Calculated properties

r2SCAN predicts that Bi4Pb3Pt3(1 1 2) in P4/m, #83 has a work function of 4.1 eV.
HSE06 with spin–orbit coupling gives holes in NASICON-type KSn2P3O12 (remark: The holes are so heavy that they may hop rather than move in bands, which the calculation assumes) a Seebeck coefficient at 300 K (doping 1e+18 per cm³) of 779 μV/K, a Seebeck coefficient at 300 K (doping 1e+19 per cm³) of 580 μV/K, a Seebeck coefficient at 300 K (doping 1e+20 per cm³) of 382 μV/K and a Seebeck coefficient at 300 K (doping 1e+21 per cm³) of 182 μV/K.
r2SCAN gives a neutral O vacancy in post-perovskite MgGeO3 in Cmcm (O-rich) a formation energy of 4.9 eV.
r2SCAN gives BaNiCu2 in R3m (-1% biaxial strain in the (0001) plane) a calculated band gap of 0.0 eV.